First-principles data

Formula & Symmetry & Method & Remark & Result \\
\hline
Gd3GaO & Pm-3m & hybrid DFT (HSE06) & not the ground state & unit cell volume (5 atoms) 109.1 Å³; volume per atom 21.83 Å³ \\
protactinium(IV) bromide (PaBr4) & No. 141 & r2SCAN+rVV10 & - & unit cell volume 624.2 Å³; number of atoms in the cell 20 \\
B12FeH12 & No. 2 & r2SCAN+rVV10 & - & unit cell volume (50 atoms) 452.0 Å³ \\
SrAu2AgZn2 & C2/m & DFT (PBEsol) & - & unit cell volume (12 atoms) 240.0 Å³ \\
Be3HgS7Zn3 & No. 160 & hybrid DFT (HSE06) & - & unit cell volume (hexagonal axes) 763.3 Å³; number of formula units Z 3; volume per atom 18.17 Å³ \\
Ga3Ge2PtSc2Y & No. 38 & DFT (PBEsol) & - & unit cell volume (Z = 2) 321.3 Å³; volume per atom 17.85 Å³ \\
OTi3 & No. 65 & DFT (r2SCAN) & - & unit cell volume (8 atoms) 106.8 Å³ \\
FeVO3F & Cc & r2SCAN+U & - & unit cell volume 249.8 Å³; number of formula units Z 4; volume per atom 10.41 Å³ \\
Pb4Si3Sn5 & No. 156 & DFT (r2SCAN) & - & unit cell volume 396.9 Å³; number of atoms in the cell 12 \\
BeMgNaScSe5Zn & No. 6 & HSEsol & - & unit cell volume (Z = 2) 418.0 Å³ \\
PbTe2Zn & No. 156 & PBE+D3 & - & unit cell volume 432.7 Å³; number of atoms in the cell 12 \\
TaV2W3 & No. 65 & DFT (LDA) & - & unit cell volume 177.7 Å³; number of formula units Z 2 \\
NaNbS2 & No. 194 & DFT (PBEsol) & - & unit cell volume (Z = 2) 140.8 Å³; volume per atom 17.61 Å³ \\
Ni2Pt7 & No. 162 & hybrid DFT (HSE06) & - & unit cell volume 131.5 Å³; number of atoms in the cell 9 \\
Cu2Pd8Sb & No. 12 & DFT (r2SCAN) & - & unit cell volume 325.4 Å³; number of atoms in the cell 22; volume per atom 14.79 Å³ \\
BiInNa2Te4 & No. 10 & MS1 & - & unit cell volume (Z = 1) 252.1 Å³ \\